Calculated properties

PbZrO4 [P2/c] by r2SCAN+rVV10 → largest longitudinal-mode acousto-optic figure of merit 8.99 10⁻¹⁵ s³/kg, maximum Brillouin figure of merit n⁷p²/(ρv) 226 10⁻⁹ m² s/kg, dn_avg/dP -4.44 10⁻³ per GPa, maximum stress-optic coefficient 18.88 per TPa
monoclinic magnesium zinc telluride MgZn₂Te₃ [Cc] by r2SCAN+rVV10 → largest longitudinal-mode acousto-optic figure of merit 4.68 10⁻¹⁵ s³/kg, maximum Brillouin figure of merit n⁷p²/(ρv) 31.1 10⁻⁹ m² s/kg, dn_avg/dP -1.01 10⁻³ per GPa, maximum stress-optic coefficient 31.7 per TPa